First-principles data

r2SCAN+U run on Fe4Sr4O11 (Cmmm, No. 65) finished: constant-volume heat capacity (Cv, 50 K) = 61 J/(mol K), constant-volume heat capacity (Cv, 100 K) = 175 J/(mol K), constant-volume heat capacity (Cv, 200 K) = 321 J/(mol K), constant-volume heat capacity (Cv, 298 K) = 388 J/(mol K), constant-volume heat capacity (Cv, 600 K) = 448 J/(mol K), constant-volume heat capacity (Cv, 1000 K) = 464 J/(mol K)
r2SCAN run on PtMgSr2O6 (R-3, No. 148) finished: constant-volume heat capacity (Cv, 50 K) = 41 J/(mol K), constant-volume heat capacity (Cv, 100 K) = 95 J/(mol K), constant-volume heat capacity (Cv, 200 K) = 166 J/(mol K), constant-volume heat capacity (Cv, 298 K) = 200 J/(mol K), constant-volume heat capacity (Cv, 600 K) = 234 J/(mol K), constant-volume heat capacity (Cv, 1000 K) = 244 J/(mol K)
r2SCAN+rVV10 run on Pd2FeO6 (P-31m, No. 162) finished: constant-volume heat capacity (Cv, 50 K) = 18.0 J/(mol K), constant-volume heat capacity (Cv, 100 K) = 52.2 J/(mol K), constant-volume heat capacity (Cv, 200 K) = 121.5 J/(mol K), constant-volume heat capacity (Cv, 298 K) = 163.8 J/(mol K), constant-volume heat capacity (Cv, 600 K) = 206.1 J/(mol K), constant-volume heat capacity (Cv, 1000 K) = 217.8 J/(mol K)
r2SCAN run on InZrF5 (P21/c) finished: constant-volume heat capacity (Cv, 50 K) = 44.8 J/(mol K), constant-volume heat capacity (Cv, 100 K) = 83.3 J/(mol K), constant-volume heat capacity (Cv, 200 K) = 130.9 J/(mol K), constant-volume heat capacity (Cv, 298 K) = 151.2 J/(mol K), constant-volume heat capacity (Cv, 600 K) = 168.0 J/(mol K), constant-volume heat capacity (Cv, 1000 K) = 172.2 J/(mol K)
r2SCAN run on U2ZrS5 (Pnma) finished: constant-volume heat capacity (Cv, 50 K) = 51.2 J/(mol K), constant-volume heat capacity (Cv, 100 K) = 112.8 J/(mol K), constant-volume heat capacity (Cv, 200 K) = 167.2 J/(mol K), constant-volume heat capacity (Cv, 298 K) = 184.0 J/(mol K), constant-volume heat capacity (Cv, 600 K) = 195.2 J/(mol K), constant-volume heat capacity (Cv, 1000 K) = 198.4 J/(mol K)
r2SCAN+rVV10 run on SnCa5Te6 (C2/m, No. 12) finished: constant-volume heat capacity (Cv, 50 K) = 138 J/(mol K), constant-volume heat capacity (Cv, 100 K) = 233 J/(mol K), constant-volume heat capacity (Cv, 200 K) = 280 J/(mol K), constant-volume heat capacity (Cv, 298 K) = 290 J/(mol K), constant-volume heat capacity (Cv, 600 K) = 298 J/(mol K), constant-volume heat capacity (Cv, 1000 K) = 299 J/(mol K)
r2SCAN+U run on VTa2Mg2O8 (C2/c, No. 15) finished: constant-volume heat capacity (Cv, 50 K) = 29 J/(mol K), constant-volume heat capacity (Cv, 100 K) = 87 J/(mol K), constant-volume heat capacity (Cv, 200 K) = 186 J/(mol K), constant-volume heat capacity (Cv, 298 K) = 240 J/(mol K), constant-volume heat capacity (Cv, 600 K) = 298 J/(mol K), constant-volume heat capacity (Cv, 1000 K) = 315 J/(mol K)
r2SCAN run on InGeIrO6 (P-31c, No. 163) finished: constant-volume heat capacity (Cv, 50 K) = 21.6 J/(mol K), constant-volume heat capacity (Cv, 100 K) = 61.2 J/(mol K), constant-volume heat capacity (Cv, 200 K) = 126.0 J/(mol K), constant-volume heat capacity (Cv, 298 K) = 164.7 J/(mol K), constant-volume heat capacity (Cv, 600 K) = 206.1 J/(mol K), constant-volume heat capacity (Cv, 1000 K) = 217.8 J/(mol K)
r2SCAN run on Cu2InAlS4 (I-4) finished: constant-volume heat capacity (Cv, 50 K) = 52.0 J/(mol K), constant-volume heat capacity (Cv, 100 K) = 102.4 J/(mol K), constant-volume heat capacity (Cv, 200 K) = 157.6 J/(mol K), constant-volume heat capacity (Cv, 298 K) = 177.6 J/(mol K), constant-volume heat capacity (Cv, 600 K) = 193.6 J/(mol K), constant-volume heat capacity (Cv, 1000 K) = 197.6 J/(mol K)
r2SCAN run on RhBO3 (R-3c, No. 167) finished: constant-volume heat capacity (Cv, 50 K) = 4.0 J/(mol K), constant-volume heat capacity (Cv, 100 K) = 20.5 J/(mol K), constant-volume heat capacity (Cv, 200 K) = 52.0 J/(mol K), constant-volume heat capacity (Cv, 298 K) = 73.5 J/(mol K), constant-volume heat capacity (Cv, 600 K) = 103.5 J/(mol K), constant-volume heat capacity (Cv, 1000 K) = 116.0 J/(mol K)
r2SCAN run on LiZnSb (F-43m) finished: constant-volume heat capacity (Cv, 50 K) = 24.3 J/(mol K), constant-volume heat capacity (Cv, 100 K) = 46.5 J/(mol K), constant-volume heat capacity (Cv, 200 K) = 64.2 J/(mol K), constant-volume heat capacity (Cv, 298 K) = 69.6 J/(mol K), constant-volume heat capacity (Cv, 600 K) = 73.5 J/(mol K), constant-volume heat capacity (Cv, 1000 K) = 74.4 J/(mol K)
r2SCAN run on Pd5Fe (Cmmm, No. 65) finished: constant-volume heat capacity (Cv, 50 K) = 46.2 J/(mol K), constant-volume heat capacity (Cv, 100 K) = 103.2 J/(mol K), constant-volume heat capacity (Cv, 200 K) = 135.6 J/(mol K), constant-volume heat capacity (Cv, 298 K) = 142.8 J/(mol K), constant-volume heat capacity (Cv, 600 K) = 148.2 J/(mol K), constant-volume heat capacity (Cv, 1000 K) = 148.8 J/(mol K)
r2SCAN+rVV10 run on MnZnCu2Te4 (I-42m, No. 121) finished: constant-volume heat capacity (Cv, 50 K) = 87.2 J/(mol K), constant-volume heat capacity (Cv, 100 K) = 148.8 J/(mol K), constant-volume heat capacity (Cv, 200 K) = 184.0 J/(mol K), constant-volume heat capacity (Cv, 298 K) = 192.0 J/(mol K), constant-volume heat capacity (Cv, 600 K) = 197.6 J/(mol K), constant-volume heat capacity (Cv, 1000 K) = 199.2 J/(mol K)
r2SCAN run on TlCu2O2 (Imma) finished: constant-volume heat capacity (Cv, 50 K) = 40.0 J/(mol K), constant-volume heat capacity (Cv, 100 K) = 63.5 J/(mol K), constant-volume heat capacity (Cv, 200 K) = 91.0 J/(mol K), constant-volume heat capacity (Cv, 298 K) = 105.5 J/(mol K), constant-volume heat capacity (Cv, 600 K) = 119.0 J/(mol K), constant-volume heat capacity (Cv, 1000 K) = 122.5 J/(mol K)
r2SCAN+rVV10 run on Ga2Te5 (digallium pentatelluride) (Cmc21, No. 36) finished: constant-volume heat capacity (Cv, 50 K) = 86.1 J/(mol K), constant-volume heat capacity (Cv, 100 K) = 136.5 J/(mol K), constant-volume heat capacity (Cv, 200 K) = 163.1 J/(mol K), constant-volume heat capacity (Cv, 298 K) = 169.4 J/(mol K), constant-volume heat capacity (Cv, 600 K) = 172.9 J/(mol K), constant-volume heat capacity (Cv, 1000 K) = 174.3 J/(mol K)
r2SCAN+rVV10 run on SnHgCu2Se4 (Pmn21, No. 31) finished: constant-volume heat capacity (Cv, 50 K) = 84.0 J/(mol K), constant-volume heat capacity (Cv, 100 K) = 145.6 J/(mol K), constant-volume heat capacity (Cv, 200 K) = 182.4 J/(mol K), constant-volume heat capacity (Cv, 298 K) = 191.2 J/(mol K), constant-volume heat capacity (Cv, 600 K) = 197.6 J/(mol K), constant-volume heat capacity (Cv, 1000 K) = 199.2 J/(mol K)
r2SCAN run on BaNiNpS3 (Cmcm) finished: constant-volume heat capacity (Cv, 50 K) = 46.2 J/(mol K), constant-volume heat capacity (Cv, 100 K) = 91.8 J/(mol K), constant-volume heat capacity (Cv, 200 K) = 129.0 J/(mol K), constant-volume heat capacity (Cv, 298 K) = 139.8 J/(mol K), constant-volume heat capacity (Cv, 600 K) = 147.0 J/(mol K), constant-volume heat capacity (Cv, 1000 K) = 148.8 J/(mol K)
r2SCAN run on NiNaH3 (Pm-3m, No. 221) finished: constant-volume heat capacity (Cv, 50 K) = 6.5 J/(mol K), constant-volume heat capacity (Cv, 100 K) = 26.0 J/(mol K), constant-volume heat capacity (Cv, 200 K) = 46.5 J/(mol K), constant-volume heat capacity (Cv, 298 K) = 62.0 J/(mol K), constant-volume heat capacity (Cv, 600 K) = 95.5 J/(mol K), constant-volume heat capacity (Cv, 1000 K) = 111.5 J/(mol K)
r2SCAN run on MgBeSe2 (I-42d) finished: constant-volume heat capacity (Cv, 50 K) = 21.2 J/(mol K), constant-volume heat capacity (Cv, 100 K) = 46.8 J/(mol K), constant-volume heat capacity (Cv, 200 K) = 74.8 J/(mol K), constant-volume heat capacity (Cv, 298 K) = 86.4 J/(mol K), constant-volume heat capacity (Cv, 600 K) = 96.0 J/(mol K), constant-volume heat capacity (Cv, 1000 K) = 98.4 J/(mol K)
r2SCAN+U run on RhMnCa2O6 (P21/m, No. 11) finished: constant-volume heat capacity (Cv, 50 K) = 18 J/(mol K), constant-volume heat capacity (Cv, 100 K) = 71 J/(mol K), constant-volume heat capacity (Cv, 200 K) = 155 J/(mol K), constant-volume heat capacity (Cv, 298 K) = 196 J/(mol K), constant-volume heat capacity (Cv, 600 K) = 234 J/(mol K), constant-volume heat capacity (Cv, 1000 K) = 244 J/(mol K)
r2SCAN run on Co5Ge (Cmmm, No. 65) finished: constant-volume heat capacity (Cv, 50 K) = 27.0 J/(mol K), constant-volume heat capacity (Cv, 100 K) = 82.8 J/(mol K), constant-volume heat capacity (Cv, 200 K) = 126.6 J/(mol K), constant-volume heat capacity (Cv, 298 K) = 138.6 J/(mol K), constant-volume heat capacity (Cv, 600 K) = 147.0 J/(mol K), constant-volume heat capacity (Cv, 1000 K) = 148.8 J/(mol K)
r2SCAN run on Sr3YIrO6 (R-3c) finished: constant-volume heat capacity (Cv, 50 K) = 42 J/(mol K), constant-volume heat capacity (Cv, 100 K) = 110 J/(mol K), constant-volume heat capacity (Cv, 200 K) = 191 J/(mol K), constant-volume heat capacity (Cv, 298 K) = 229 J/(mol K), constant-volume heat capacity (Cv, 600 K) = 261 J/(mol K), constant-volume heat capacity (Cv, 1000 K) = 270 J/(mol K)
r2SCAN run on marcasite-type cobalt diselenide (CoSe2) finished: constant-volume heat capacity (Cv, 50 K) = 15.9 J/(mol K), constant-volume heat capacity (Cv, 100 K) = 45.0 J/(mol K), constant-volume heat capacity (Cv, 200 K) = 65.1 J/(mol K), constant-volume heat capacity (Cv, 298 K) = 70.2 J/(mol K), constant-volume heat capacity (Cv, 600 K) = 73.5 J/(mol K), constant-volume heat capacity (Cv, 1000 K) = 74.4 J/(mol K) [experiment: CoSe2 (Pa-3): heat capacity = 75.6 J/(mol K) (298 K, slightly extrapolated from data up to 282 K, read from graph)]
r2SCAN run on SbO(PO4) (C2/c) finished: constant-volume heat capacity (Cv, 50 K) = 14.0 J/(mol K), constant-volume heat capacity (Cv, 100 K) = 41.3 J/(mol K), constant-volume heat capacity (Cv, 200 K) = 85.4 J/(mol K), constant-volume heat capacity (Cv, 298 K) = 112.7 J/(mol K), constant-volume heat capacity (Cv, 600 K) = 150.5 J/(mol K), constant-volume heat capacity (Cv, 1000 K) = 164.5 J/(mol K)
r2SCAN+rVV10 run on VRbCsS3 (C2/m, No. 12) finished: constant-volume heat capacity (Cv, 50 K) = 62.4 J/(mol K), constant-volume heat capacity (Cv, 100 K) = 97.2 J/(mol K), constant-volume heat capacity (Cv, 200 K) = 124.8 J/(mol K), constant-volume heat capacity (Cv, 298 K) = 136.2 J/(mol K), constant-volume heat capacity (Cv, 600 K) = 145.8 J/(mol K), constant-volume heat capacity (Cv, 1000 K) = 148.2 J/(mol K)
r2SCAN+U run on NiPr2BaO5 (Immm, No. 71) finished: constant-volume heat capacity (Cv, 50 K) = 45.9 J/(mol K), constant-volume heat capacity (Cv, 100 K) = 100.8 J/(mol K), constant-volume heat capacity (Cv, 200 K) = 164.7 J/(mol K), constant-volume heat capacity (Cv, 298 K) = 191.7 J/(mol K), constant-volume heat capacity (Cv, 600 K) = 215.1 J/(mol K), constant-volume heat capacity (Cv, 1000 K) = 221.4 J/(mol K)
r2SCAN+rVV10 run on ordered In0.125Ga0.875Sb (F-43m, No. 216) finished: constant-volume heat capacity (Cv, 50 K) = 18.8 J/(mol K), constant-volume heat capacity (Cv, 100 K) = 34.6 J/(mol K), constant-volume heat capacity (Cv, 200 K) = 45.0 J/(mol K), constant-volume heat capacity (Cv, 298 K) = 47.6 J/(mol K), constant-volume heat capacity (Cv, 600 K) = 49.2 J/(mol K), constant-volume heat capacity (Cv, 1000 K) = 49.6 J/(mol K)
r2SCAN run on HfLaSbO6 (P312, No. 149) finished: constant-volume heat capacity (Cv, 50 K) = 33.3 J/(mol K), constant-volume heat capacity (Cv, 100 K) = 75.6 J/(mol K), constant-volume heat capacity (Cv, 200 K) = 137.7 J/(mol K), constant-volume heat capacity (Cv, 298 K) = 172.8 J/(mol K), constant-volume heat capacity (Cv, 600 K) = 208.8 J/(mol K), constant-volume heat capacity (Cv, 1000 K) = 218.7 J/(mol K)
r2SCAN run on RhMgSr2O6 (I4/m, No. 87) finished: constant-volume heat capacity (Cv, 50 K) = 37 J/(mol K), constant-volume heat capacity (Cv, 100 K) = 91 J/(mol K), constant-volume heat capacity (Cv, 200 K) = 163 J/(mol K), constant-volume heat capacity (Cv, 298 K) = 199 J/(mol K), constant-volume heat capacity (Cv, 600 K) = 234 J/(mol K), constant-volume heat capacity (Cv, 1000 K) = 244 J/(mol K)
r2SCAN+rVV10 run on Ba6TeS4 (Cmcm, No. 63) finished: constant-volume heat capacity (Cv, 50 K) = 130 J/(mol K), constant-volume heat capacity (Cv, 100 K) = 212 J/(mol K), constant-volume heat capacity (Cv, 200 K) = 255 J/(mol K), constant-volume heat capacity (Cv, 298 K) = 265 J/(mol K), constant-volume heat capacity (Cv, 600 K) = 272 J/(mol K), constant-volume heat capacity (Cv, 1000 K) = 274 J/(mol K)
r2SCAN run on MoPdBaO6 (P312, No. 149) finished: constant-volume heat capacity (Cv, 50 K) = 37.8 J/(mol K), constant-volume heat capacity (Cv, 100 K) = 77.4 J/(mol K), constant-volume heat capacity (Cv, 200 K) = 136.8 J/(mol K), constant-volume heat capacity (Cv, 298 K) = 171.9 J/(mol K), constant-volume heat capacity (Cv, 600 K) = 207.9 J/(mol K), constant-volume heat capacity (Cv, 1000 K) = 218.7 J/(mol K)
r2SCAN+U run on MgMn2B2O6 (R-3, No. 148) finished: constant-volume heat capacity (Cv, 50 K) = 21 J/(mol K), constant-volume heat capacity (Cv, 100 K) = 70 J/(mol K), constant-volume heat capacity (Cv, 200 K) = 140 J/(mol K), constant-volume heat capacity (Cv, 298 K) = 180 J/(mol K), constant-volume heat capacity (Cv, 600 K) = 236 J/(mol K), constant-volume heat capacity (Cv, 1000 K) = 258 J/(mol K)